Formula; Symmetry; System; Theory; Result
Gd0.125Y0.875VO4; I4_1/amd; randomly substituted solid solution; DFT-r2SCAN; "mixing energy 0.3 meV/atom; interaction parameter 0.016 eV per shared site; density 4.40 g/cm³; volume above Vegard's law 0.0 %"
Sr3MgZn8; R3m; -; DFT-r2SCAN; "states at the Fermi level per eV per atom of its element (Sr 4d) 0.82; states at the Fermi level per eV per atom of its element (Zn 3d) 0.007"